Computed values

With r2SCAN, we obtain for AgTiTeO₆ (space group #15) a unit-cell volume of 446.4 Å³, a number of atoms in the cell of 36 and a volume per atom of 12.40 Å³.
With MACE-MPA-0 (machine-learned potential), we obtain for Ba3HfTi2O9 (space group P4/mmm) a unit-cell volume (Z = 1) of 205.9 Å³ and a volume per atom of 13.73 Å³.
Calculations on In₅GaTe₂Se₄ (space group #8) with PET-OMat-S+D3(BJ) (machine-learned potential) yield a unit-cell volume (24 atoms) of 728.0 Å³ and a volume per atom of 30.33 Å³.
Calculations on BaLi₂SnSe₄ (barium lithium tin selenide) (space group #113) with PBE yield a unit-cell volume (Z = 2) of 490.2 Å³ and a volume per atom of 30.64 Å³.
Calculations on HfMo₂N₃ (hafnium molybdenum nitride) (space group #164) with PBE yield a unit-cell volume of 128.0 Å³ and a number of formula units Z of 2.
Calculations on Ba₂TiSnO₆ (barium titanium tin oxide) (space group #25) with PBE yield a unit-cell volume of 139.6 Å³ and a number of atoms in the cell of 10.
Calculations on K₂PdC₂ (potassium palladium carbide) (space group #164) with PBE yield a unit-cell volume of 122.1 Å³, a number of atoms in the cell of 5 and a volume per atom of 24.43 Å³.
With HSE06, we obtain for AlInGaBSb₃As (space group #6) a unit-cell volume (8 atoms) of 206.9 Å³.
Calculations on Ru₈Si₉Ge₃ (space group #5) with r2SCAN yield a unit-cell volume (40 atoms) of 567.5 Å³ and a volume per atom of 14.19 Å³.
With MACE-MPA-0 (machine-learned potential), we obtain for In₃GaTe₂Se₂ (space group #22) a unit-cell volume (32 atoms) of 976.6 Å³.
Calculations on CsCl-type CsAu (space group Pm-3m) with revPBE yield a unit-cell volume of 94.62 Å³, a number of formula units Z of 1 and a volume per atom of 47.31 Å³.
Calculations on Ca₂ZrSnO₆ (calcium zirconium tin oxide) (space group #123) with SevenNet-0 (machine-learned potential) yield a unit-cell volume of 139.6 Å³, a number of atoms in the cell of 10 and a volume per atom of 13.96 Å³.
With r²SCAN+SOC, we obtain for NbV₂N (niobium vanadium nitride) (space group #12) a unit-cell volume (8 atoms) of 99.27 Å³ and a volume per atom of 12.41 Å³.
With PBEsol, we obtain for MnPtPd₂ intermetallic (space group #123) a unit-cell volume (Z = 1) of 57.23 Å³.
Calculations on Pb₃SO₄I₂ (space group #38) with r2SCAN yield a unit-cell volume of 436.1 Å³ and a number of formula units Z of 2.
With HSE06+D3, we obtain for HfCl₂IBr (space group #7) a unit-cell volume (Z = 2) of 347.1 Å³.